First-principles data

| crystal | space group | functional | cell volume V [Å³] | number of atoms in the cell |
|---|---|---|---|---|
| CdAu2Al | P4/mmm, no. 123 | LDA | 66.63 | 4 |